Calculated properties

Calculations on monoclinic ZrSiO4 (#3) with DFT (PBEsol) yield a cell volume V of 282.0 Å³ and a number of formula units Z of 3.

Calculations on monoclinic Zr2Te3F2 (#12) with r2SCAN+rVV10 yield a unit cell volume (Z = 4) of 725.8 Å³.

With DFT (r2SCAN), we obtain for Mn4Pd5Au (C2/m) a unit-cell volume (20 atoms) of 301.2 Å³.

With PET-MAD-S 1.6 (machine-learned potential), we obtain for orthorhombic TaVWSi6 (#42) a unit cell volume of 481.7 Å³, a number of atoms in the cell of 36 and a volume per atom of 13.38 Å³.